Simulation summary

Ta5Ru3 (Cmmm, #65) | r2SCAN | electronic DOS at the Fermi energy 0.50 per eV per atom
ScVB3 (Cmcm, #63) | r2SCAN | electronic DOS at the Fermi energy 0.38 per eV per atom
NbNi9As2 (P4/mmm) | r2SCAN | electronic DOS at the Fermi energy 0.47 per eV per atom
Ag8Au4Ge (Pm, #6) | r2SCAN | electronic DOS at the Fermi energy 0.26 per eV per atom
Y5Fe2Ag2 (Cmce) | r2SCAN | electronic DOS at the Fermi energy 0.97 per eV per atom
KBaBiPoO6 (P2_1/m, #11) | r2SCAN | electronic DOS at the Fermi energy 0.10 per eV per atom
MgFeGe2 (Cmcm, #63) | r2SCAN | electronic DOS at the Fermi energy 0.31 per eV per atom
Fe5Co3 (Pmmm) | r2SCAN | electronic DOS at the Fermi energy 0.29 per eV per atom